Q: What does DFT-HSE06 give for Mo on La's site in hexagonal La2O3 (space group P-3m1)?
A: The transition level above valence band (+1/-1) is 3.84 eV, the transition level below conduction band (+1/-1) is 1.44 eV, the transition level above valence band (-1/-2) is 4.04 eV and the transition level below conduction band (-1/-2) is 1.24 eV.

Task: estimate the DFT-HSE06 result for Ir5Al (space group P4/mmm, tetragonal).
Answer: formation energy 0.04 eV/atom

Task: estimate the DD-RSH-CAM result for Mg on the In site (Mg_In) in InAl3P4 (space group P-43m, cubic).
Answer: emission width at 300 K (electron capture at charge 0) 0.35 eV

Task: estimate the r2SCAN+U shifted to the HSE06 gap result for LiVO2 (space group C2/m, monoclinic).
Answer: refractive index at 589 nm (at 9° from c) 1.96, refractive index at 589 nm (nearly perpendicular to the bc plane) 2.17 and refractive index at 589 nm (along b) 2.61